Simulation summary

With r2SCAN+rVV10, we obtain for tetragonal NH4AlCl4 (I41/a) a volume of 17.2 Å^3/atom.